Simulation summary

According to r2SCAN, half-Heusler MgCuSb [F-43m] has a net magnetic moment of 0.0 μB per atom.